| Compound | Symmetry | Method | Result |
|---|---|---|---|
| Ti2RuZn | P4/mmm, no. 123 | DFT-r2SCAN | ρλ figure of merit along the worst transport axis 26.5 ×10⁻¹⁶ Ω m² |
| Ag3Ga11 | Cm, no. 8 | DFT-r2SCAN | ρλ figure of merit along the worst transport axis 36.7 ×10⁻¹⁶ Ω m² |
| Pd9In2Bi | P4/mmm, no. 123 | DFT-r2SCAN | ρλ figure of merit along the worst transport axis 19.0 ×10⁻¹⁶ Ω m² |
| MgNi5P | P4/mmm | DFT-r2SCAN | ρλ figure of merit along the worst transport axis 16.1 ×10⁻¹⁶ Ω m²; transport spin polarisation 0.0 % |
| W2Al3Ge | P1 | DFT-r2SCAN | ρλ figure of merit along the worst transport axis 42.8 ×10⁻¹⁶ Ω m² |
| Ta2CuZn | P4mm, no. 99 | DFT-r2SCAN | ρλ figure of merit along the worst transport axis 15.2 ×10⁻¹⁶ Ω m² |
| Sc2RhIr | P4/mmm | DFT-r2SCAN | ρλ figure of merit along the worst transport axis 20.8 ×10⁻¹⁶ Ω m² |
| ThCoSiC | P4/nmm, no. 129 | DFT-r2SCAN | ρλ figure of merit along the worst transport axis 21.4 ×10⁻¹⁶ Ω m² |
| AgGaAl4 | P2/c, no. 13 | DFT-r2SCAN | ρλ figure of merit along the worst transport axis 10.9 ×10⁻¹⁶ Ω m² |
| ThTc4Ge2 | Cmmm | DFT-r2SCAN | ρλ figure of merit along the worst transport axis 44.2 ×10⁻¹⁶ Ω m² |
| Sc6PtGe2Se3 | C2/m, no. 12 | DFT-r2SCAN | ρλ figure of merit along the worst transport axis 43.9 ×10⁻¹⁶ Ω m²; transport spin polarisation -6 % |
| MgPtNbO6 | P42nm, no. 102 | DFT-r2SCAN | ρλ figure of merit along the worst transport axis 78.4 ×10⁻¹⁶ Ω m²; transport spin polarisation -98 % |
| IrP4 | P21/c | DFT-r2SCAN | ρλ figure of merit along the worst transport axis 125 ×10⁻¹⁶ Ω m² |
| Pt3Cd2Ga | R-3m, no. 166 | DFT-r2SCAN | ρλ figure of merit along the worst transport axis 29.0 ×10⁻¹⁶ Ω m² |
| Y4AgSe3 | Cmmm, no. 65 | DFT-r2SCAN | ρλ figure of merit along the worst transport axis 23.4 ×10⁻¹⁶ Ω m² |
| Hf2Mn2In | Cmmm | DFT-r2SCAN | ρλ figure of merit along the worst transport axis 53.3 ×10⁻¹⁶ Ω m² |
| ScNbGaC | P-6m2, no. 187 | DFT-r2SCAN | ρλ figure of merit along the worst transport axis 98.1 ×10⁻¹⁶ Ω m² |
| Pd3AuSn2 | P-3m1, no. 164 | DFT-r2SCAN | ρλ figure of merit along the worst transport axis 16.1 ×10⁻¹⁶ Ω m² |
| VFe3Ga | Cmcm | DFT-r2SCAN | ρλ figure of merit along the worst transport axis 26.8 ×10⁻¹⁶ Ω m²; transport spin polarisation 42 % |
| Ta2Nb5Au | I4/mmm, no. 139 | DFT-r2SCAN | ρλ figure of merit along the worst transport axis 9.80 ×10⁻¹⁶ Ω m² |
| PdZrTe3 | P21/m, no. 11 | r²SCAN+rVV10 | ρλ figure of merit along the worst transport axis 60.4 ×10⁻¹⁶ Ω m² |
| LaPd5Sn | P4/mmm, no. 123 | DFT-r2SCAN | ρλ figure of merit along the worst transport axis 33.8 ×10⁻¹⁶ Ω m² |
| Hf5RuZn4 | P4/mmm | DFT-r2SCAN | ρλ figure of merit along the worst transport axis 39.4 ×10⁻¹⁶ Ω m² |
| Ca3Pt2Ge4 | C2/m | DFT-r2SCAN | ρλ figure of merit along the worst transport axis 36.0 ×10⁻¹⁶ Ω m² |
| Ba3Zn2In3 | Cmcm | DFT-r2SCAN | ρλ figure of merit along the worst transport axis 48.8 ×10⁻¹⁶ Ω m² |
| FeCo2Rh9 | P4/mmm | DFT-r2SCAN | ρλ figure of merit along the worst transport axis 8.02 ×10⁻¹⁶ Ω m²; transport spin polarisation 25 % |
| La2IrGe3 | Pmm2, no. 25 | DFT-r2SCAN | ρλ figure of merit along the worst transport axis 47.4 ×10⁻¹⁶ Ω m² |
| Ba2NiPt4Sb3 | P-4m2, no. 115 | DFT-r2SCAN | ρλ figure of merit along the worst transport axis 85.7 ×10⁻¹⁶ Ω m² |
| La4NiGa3 | Pmm2, no. 25 | DFT-r2SCAN | ρλ figure of merit along the worst transport axis 28.4 ×10⁻¹⁶ Ω m² |
| La3CTe | P21/m, no. 11 | r²SCAN+rVV10 | ρλ figure of merit along the worst transport axis 83.8 ×10⁻¹⁶ Ω m²; transport spin polarisation -25 % |
| Sn3SbTe2 | I4mm, no. 107 | r²SCAN+rVV10 | ρλ figure of merit along the worst transport axis 39.4 ×10⁻¹⁶ Ω m² |
| La2MgAl3 | P63/mmc, no. 194 | DFT-r2SCAN | ρλ figure of merit along the worst transport axis 27.6 ×10⁻¹⁶ Ω m² |